Computed values

GaYTeO6 (space group P-31c) was studied in r2SCAN, where its electron DOS effective mass equals 0.49 m_e, its conduction band effective density of states Nc at 300 K equals 8.6e+18 per cm³, its spacing of the two lowest CBs equals 0.81 eV, its valence-band hole effective mass equals 6.2 m_e, its valence-band density-of-states effective mass equals 18 m_e and its 300 K effective density of valence-band states NV equals 1.8e+21 per cm³.